Computed values

compound; space group; method; result
hexagonal HfNb6P4; P-6m2, no. 187; MACE-MPA-0 (machine-learned potential); "volume of the conventional unit cell (11 atoms) 178.3 Å³; volume per atom 16.21 Å³"
Pd2B; Pnnm; PET-MAD-S 1.6 (machine-learned potential); "volume of the conventional unit cell (Z = 2) 76.17 Å³; volume per atom 12.69 Å³"